r2SCAN gives Ti$_{11}$Se$_4$ [C2/m] a shear modulus of 71.1 GPa, a Young's modulus (Y) of 179 GPa, a lateral contraction ratio ν of 0.26, a mass density of 5.62 g/cm^3, a bulk modulus under hydrostatic loading of 123 GPa and a universal elastic anisotropy index of 0.17.
r2SCAN gives YPt$_5$Sn$_2$ [Immm] a shear modulus of 53.1 GPa, a Young's modulus (Y) of 143 GPa, a lateral contraction ratio ν of 0.35, a mass density of 14.2 g/cm^3, a bulk modulus under hydrostatic loading of 158 GPa and a universal elastic anisotropy index of 0.59.
r²SCAN+rVV10 gives Ag$_8$Se [Cmmm] a shear modulus of 26 GPa and a Young's modulus (Y) of 70 GPa.
r2SCAN gives Au$_4$Cd [I4/m] a shear modulus of 21 GPa and a Young's modulus (Y) of 61 GPa.
r²SCAN+rVV10 gives Ba$_3$NiO$_4$ [I4/mmm] a shear modulus of 39 GPa and a Young's modulus (Y) of 104 GPa.
r2SCAN gives LaYSn [I4/mmm] a shear modulus of 31.5 GPa, a Young's modulus (Y) of 79.0 GPa, a lateral contraction ratio ν of 0.25, a mass density of 5.90 g/cm^3, a bulk modulus under hydrostatic loading of 53.0 GPa and a universal elastic anisotropy index of 0.34.
r2SCAN gives Zr6PdGa [Pm-3] a shear modulus of 41.2 GPa, a Young's modulus (Y) of 110 GPa, a lateral contraction ratio ν of 0.33, a mass density of 7.31 g/cm^3, a bulk modulus under hydrostatic loading of 108 GPa and a universal elastic anisotropy index of 0.42.
r²SCAN+rVV10 predicts that SrEr2Se4 [Pnma] has a shear modulus of 32 GPa and a Young's modulus (Y) of 81 GPa.
r²SCAN+rVV10 gives Sr8SbP4 [C2/m] a shear modulus of 10.6 GPa, a Young's modulus (Y) of 27.5 GPa, a lateral contraction ratio ν of 0.29, a mass density of 2.96 g/cm^3, a bulk modulus under hydrostatic loading of 21.1 GPa and a universal elastic anisotropy index of 0.75.
r2SCAN predicts that Sr$_2$Zn$_3$As$_2$O$_2$ [I4/mmm] has a shear modulus of 47 GPa and a Young's modulus (Y) of 116 GPa.
r²SCAN+rVV10 predicts that SrIn$_2$As$_2$ [P6$_3$/mmc] has a shear modulus of 33.2 GPa, a Young's modulus (Y) of 82.2 GPa, a lateral contraction ratio ν of 0.24, a mass density of 5.52 g/cm^3, a bulk modulus under hydrostatic loading of 52.5 GPa and a universal elastic anisotropy index of 0.01.
r2SCAN predicts that La$_4$Ag$_3$In [R-3m] has a shear modulus of 14.9 GPa, a Young's modulus (Y) of 40.9 GPa, a lateral contraction ratio ν of 0.37, a mass density of 7.21 g/cm^3, a bulk modulus under hydrostatic loading of 52.9 GPa and a universal elastic anisotropy index of 1.7.